Fe3Cr5 (Cmmm)
functional: LDA (VWN)
remark: other calculations of this phase find no net moment
total magnetic moment: 4.93 μB per formula unit

GaOI (Pca21)
functional: r²SCAN+D4
net magnetic moment: 0.00 μB/formula unit

cubic double perovskite TaErBa2O6
functional: LDA+U
remark: another spin order may be lower
total magnetic moment: 3.01 μB per formula unit

AgP8I (Pc)
functional: r²SCAN
magnetic moment: 0.00 μB per formula unit

WMgC2 (R-3m)
functional: r²SCAN
total magnetic moment per formula unit: 0.00 μB

SnV3Se8 (P-3m1)
functional: r²SCAN+D3(BJ)
remark: another spin order may be lower
total magnetic moment: 3.21 μB per formula unit

Pd5SrAs3 (Cmcm)
functional: r²SCAN
total spin moment: 0.00 μB/formula unit

Al3Au2PtMg3 (P-62m)
functional: r²SCAN
magnetic moment: 0.00 μB per formula unit